According to PET-OMat-S (machine-learned potential), Sc2TeSe (space group P-6m2) (remark: without LO-TO splitting) has a highest Γ-point phonon frequency of 236 cm-1.
At the r2SCAN level, the tungsten cobalt boride W2CoB2 (space group Immm) (remark: without LO-TO splitting) shows a highest Γ-point phonon frequency of 652 cm-1.
At the PBEsol level, GaAlS3 (space group Cc) (remark: without LO-TO splitting) shows a highest Γ-point phonon frequency of 492 cm-1.
At the vdW-DF-cx level, cubic SiP2O7 (space group Pa-3) (remark: without LO-TO splitting) shows a highest Γ-point phonon frequency of 1320 cm-1. When it is measured, the highest zone-centre phonon is 1234 cm⁻¹ (cubic, polycrystal, Ag mode, Raman spectroscopy).
At the r2SCAN level, the indium gallium sulfide In5GaS8 (space group I-4) (at p = 6 GPa) (remark: without LO-TO splitting) shows a highest Γ-point phonon frequency of 327 cm-1.
At the r2SCAN level, intermetallic PdAu2Zn2 (space group R-3m) (remark: without LO-TO splitting) shows a highest Γ-point phonon frequency of 179 cm-1.
At the optPBE-vdW level, Bi2STeF2 (space group P3m1) (remark: without LO-TO splitting) shows a highest Γ-point phonon frequency of 253 cm-1.
At the r2SCAN level, the rhodium antimonide RhSb (space group Pnma) (remark: without LO-TO splitting) shows a highest Γ-point phonon frequency of 216 cm-1.
According to PET-OMat-S (machine-learned potential), Cu4GeTe5 (space group R-3m) (remark: without LO-TO splitting) has a highest Γ-point phonon frequency of 154 cm-1.
According to PBEsol, hcp Ir (+3.6% (11-20) biaxial strain, out-of-plane dimension fixed) (remark: without LO-TO splitting) has a highest Γ-point phonon frequency of 154 cm-1.
At the PBEsol level, the barium gold indium germanide BaAuInGe2 (space group I4mm) (remark: without LO-TO splitting) shows a highest Γ-point phonon frequency of 173 cm-1.
According to LDA, the cesium lithium cadmium fluoride CsLiCdF6 (space group P312) (remark: without LO-TO splitting) has a highest Γ-point phonon frequency of 448 cm-1.